CdCl2-type CoCl2 [R-3m]; rev-vdW-DF2 (remark: in its own antiferromagnetic order); total spin moment 0.00 μB/formula unit
BeB2C2 [Pmmn]; DFT-HSE06; magnetic moment 0.00 μB per formula unit
orthorhombic La2Ni2Si [Immm]; r²SCAN+rVV10; net moment 0.00 μB/formula unit
wolframite-type GaTaO4 [P2/c]; DFT-r2SCAN; net magnetic moment 0.00 μB/formula unit